1. HfTaTi₄ [C2/m]: SevenNet-l3i5 (machine-learned potential) highest zone-center phonon frequency of the computed cell 181.3 1/cm
2. ordered SiTe₁.₅S₀.₅ [Cm]: PET-OMat-S+D3(BJ) (machine-learned potential) cell volume per atom 30.8 Å³ per atom
3. dicalcium cuprate [Immm]: PBE0 enthalpy of formation -2.25 eV/atom
4. zinc-blende cadmium telluride [F4̄3m], vacancy-As pair (V_Te–As_Te): HSE06 (remark: the host may rearrange around As_Te–v_Te(-1)) total magnetization for charge state q = -1 0 Bohr magnetons
5. PdTaF6 [I4/mmm]: r2SCAN site-averaged Pd spin moment (incl. induced contributions) 1 Bohr magnetons
6. Ta₄WMn(100) [P4/mmm], top layer Ta₂W, then Ta₂Mn and, on the other side, top layer Ta₂Mn, then Ta₂W: r2SCAN average surface energy of the two slab faces 3.34 J/m2, mean surface stress (f_xx + f_yy)/2 (tension positive) 2.1 N/m
7. scandium(III) selenide [P3̄m1]: rev-vdW-DF2 lowest zone-center optical phonon frequency (negative if imaginary) 62.41 1/cm
8. Rb₂VF₂Br₄(101) [I4/mmm], 11.6 Å slab: LDA+U (remark: doubtful: it includes the strain energy of another functional's geometry) surface formation energy 0.10 J/m2